Computed values

| crystal | symmetry | functional | calculated band gap E_g [eV] |
|---|---|---|---|
| monoclinic La3Pt4Zn7 | C2/m, monoclinic | r2SCAN meta-GGA | 0.0 |